PBEsol run on CoZrSi (P2₁/m), Al_Si (next to 3 Co and 6 Zr), site fraction 1/12 (remark: doubtful: the average over energy may be far from the value at the Fermi level itself, and can even change the other way) finished: density of states within about 0.4 eV of the Fermi energy = 0.734 states/eV per atom
r2SCAN run on MoZrSi (001) surface (Pnma), film thickness 12.3 Å finished: electron work function = 4.1 eV
r²SCAN+rVV10 run on Rb2MnH6 (Fm-3m), face: (3 3 1) finished: ⟨γ⟩_Wulff = 0.19 J m⁻², ECS flatness = 1, elongation of the crystal's equilibrium form = 1, E_f of a 5 nm nanoparticle = -0.191 eV per atom
r2SCAN run on YbBO3 (R-3c) finished: distance to the convex hull = 35 meV per atom, cohesive energy (E_coh) = 6.46 eV per atom, calculated density = 6.75 g cm⁻³, formation energy with SOC = -3.139 eV per atom
r²SCAN+rVV10 run on amorphous Al82Zr18 oxide (remark: a learned potential made the glass; this method failed its lab check; its conductivities tend to be low) finished: Allen–Feldman (AF) thermal conductivity at T = 300 K = 1.35 W/(m·K), thermal diffusivity at 300 K = 0.533 mm²/s
r2SCAN run on RhZnMgO₄ (101) surface (Imma), half a plane of Mg termination above Zn finished: site-projected magnetic moment of the outermost Rh atoms = 0.42 Bohr magnetons
PBEsol run on Cu7Tl (Fm-3m) finished: bulk modulus B_0 = 143 GPa
r2SCAN run on AgP2 (P21/c) finished: highest lattice vibrational frequency = 474 cm⁻¹, average phonon frequency = 229 cm⁻¹, Θ_D from the first moment of the phonon DOS = 440 K, width of the largest phonon bandgap = 93 cm⁻¹, zero-point vibrational energy (ZPVE) = 42.7 meV per atom, c_V(298 K) = 0.387 J g⁻¹ K⁻¹
r²SCAN+rVV10 run on TiP2Se6 (R3), at 300 K finished: frequency at which the normalised accumulated lattice thermal conductivity reaches 50% = 36 cm⁻¹, frequency at which the normalised accumulated lattice thermal conductivity reaches 90% = 87 cm⁻¹
PBEsol+DMFT run on tricobalt nitride (P6₃22), (11-20)-plane biaxial strain: -1.5% finished: maximum long-time d-shell magnetic moment in the paramagnetic phase = 0.485 Bohr magnetons, maximum equal-time d-shell moment = 1.545 Bohr magnetons, quasiparticle mass enhancement factor m*/m_b = 1.981
HSE06+D3 run on VInTe₃ (P2₁/m) finished: volume per atom = 28 Å3/atom
r2SCAN run on BiAu₄Sr (F-43m) (remark: metallic, and in good metals electrons carry most of the heat) finished: ratio of bulk to shear moduli (K/G) = 3.74, longitudinal speed of sound = 3.05 km/s, transverse sound velocity = 1.36 km/s, average sound velocity = 1.53 km/s, Debye temperature (Θ_D) = 162 K, minimum lattice thermal conductivity = 0.41 W/(m·K)
r²SCAN+rVV10 run on C₄₀H₂₄S₂ (P-1) finished: distance to the convex hull = 191 meV per atom, cohesive energy (E_coh) = 5.54 eV per atom, calculated density = 1.43 g cm⁻³
HSE06 run on L12 Cu3Ag (Pm-3m) finished: ΔH_f = 0.1 eV per atom
phonons alone in r²SCAN, at 300 K run on Cu₂CaKH₆ (Fm-3m), spin-orbit: if heavy finished: phonon contribution to the electrical resistivity at 300 K = 17.73 uOhm cm, electron mean free path λ at 300 K (r2SCAN, with any SOC correction) = 12.8 nm
r²SCAN with spin–orbit coupling run on NaYMgWO6 (P21), holes (remark: The holes are so heavy that they may hop rather than move in bands, which the calculation assumes) finished: peak thermoelectric power factor per relaxation time at 300 K = 9.0 ×10¹⁰ W/(m K² s), peak thermoelectric power factor per relaxation time at 600 K = 10 ×10¹⁰ W/(m K² s), peak thermoelectric power factor per relaxation time at 900 K = 9.9 ×10¹⁰ W/(m K² s)